r2SCAN meta-GGA predicts that monoclinic Sn₃Si₂Ge₄C₃ (Cm) has a mean nearest-neighbor distance dNN(Ge) of 2.246 Å and a mean nearest-neighbor distance dNN(Si) of 1.890 Å.